Calculated properties

Formula  Symmetry  Theory  Result
K2Te3  Pnma  G0W0@r2SCAN (with r2SCAN's spin-orbit coupling added)  theoretical direct QP gap (G₀W₀+SOC) 2.08 eV
Ba1 Bi2 O6  P-31m, trigonal  G0W0@r2SCAN (with r2SCAN's spin-orbit coupling added)  theoretical direct QP gap (G₀W₀+SOC) 3.28 eV; theoretical difference between the direct and fundamental band gaps (G0W0+SOC) 0.06 eV
Na1 Nb1 S2  P63/mmc, hexagonal  G0W0@r2SCAN (with r2SCAN's spin-orbit coupling added)  theoretical direct QP gap (G₀W₀+SOC) 1.82 eV; theoretical difference between the direct and fundamental band gaps (G0W0+SOC) 0.63 eV
IBr  Cmcm  G0W0@r2SCAN (with r2SCAN's spin-orbit coupling added)  theoretical direct QP gap (G₀W₀+SOC) 2.99 eV; theoretical difference between the direct and fundamental band gaps (G0W0+SOC) 0.10 eV
Cs2LiYI6  Fm-3m  G0W0@r2SCAN (with r2SCAN's spin-orbit coupling added)  theoretical direct QP gap (G₀W₀+SOC) 5.02 eV; theoretical difference between the direct and fundamental band gaps (G0W0+SOC) 0.00 eV
O6 Sb1 Sr1 Ta1  P312, trigonal  G0W0@r2SCAN (with r2SCAN's spin-orbit coupling added)  theoretical direct QP gap (G₀W₀+SOC) 5.60 eV; theoretical difference between the direct and fundamental band gaps (G0W0+SOC) 0.14 eV
Rb2Sn2O3  Pm-3m  G0W0@r2SCAN (with r2SCAN's spin-orbit coupling added)  theoretical direct QP gap (G₀W₀+SOC) 3.28 eV; theoretical difference between the direct and fundamental band gaps (G0W0+SOC) 0.38 eV
CaGeI4  C2/m  G0W0@r2SCAN (with r2SCAN's spin-orbit coupling added)  theoretical direct QP gap (G₀W₀+SOC) 3.58 eV; theoretical difference between the direct and fundamental band gaps (G0W0+SOC) 0.10 eV
K5BiWO4  R-3m  G0W0@r2SCAN (with r2SCAN's spin-orbit coupling added)  theoretical direct QP gap (G₀W₀+SOC) 1.42 eV; theoretical difference between the direct and fundamental band gaps (G0W0+SOC) 0.00 eV
Cd2 F6 Si1  R3m, rhombohedral  G0W0@r2SCAN (with r2SCAN's spin-orbit coupling added)  theoretical direct QP gap (G₀W₀+SOC) 4.87 eV; theoretical difference between the direct and fundamental band gaps (G0W0+SOC) 0.39 eV
Cs1 Ge1 H3  Cm, monoclinic  G0W0@r2SCAN (with r2SCAN's spin-orbit coupling added)  theoretical direct QP gap (G₀W₀+SOC) 4.99 eV; theoretical difference between the direct and fundamental band gaps (G0W0+SOC) 0.11 eV
B1 Br2 H4 Tl3  Imm2, orthorhombic  G0W0@r2SCAN (with r2SCAN's spin-orbit coupling added)  theoretical direct QP gap (G₀W₀+SOC) 3.99 eV; theoretical difference between the direct and fundamental band gaps (G0W0+SOC) 0.02 eV
RbSbO2  C2/c  G0W0@r2SCAN (with r2SCAN's spin-orbit coupling added)  theoretical direct QP gap (G₀W₀+SOC) 4.16 eV; theoretical difference between the direct and fundamental band gaps (G0W0+SOC) 0.00 eV
Bi(NH2)S  Immm  G0W0@r2SCAN (with r2SCAN's spin-orbit coupling added)  theoretical direct QP gap (G₀W₀+SOC) 1.19 eV; theoretical difference between the direct and fundamental band gaps (G0W0+SOC) 0.00 eV
lead metavanadate (PbV2O6)  C2/m, monoclinic  G0W0@r2SCAN (with r2SCAN's spin-orbit coupling added)  theoretical direct QP gap (G₀W₀+SOC) 2.97 eV; theoretical difference between the direct and fundamental band gaps (G0W0+SOC) 0.01 eV